Simulation summary

Ba2BeN2 [I4/mmm], +1.5% uniaxial strain along [100]; mBEEF; strain energy E_s: 0.920 meV atom⁻¹; uniaxial stress (tension positive): 1.200 GPa
hexagonal MnCoGe [P63/mmc], -1.5% uniaxial strain along [11-20]; SevenNet-0 (machine-learned potential); strain energy E_s: 1.637 meV atom⁻¹; uniaxial stress (tension positive): -2.798 GPa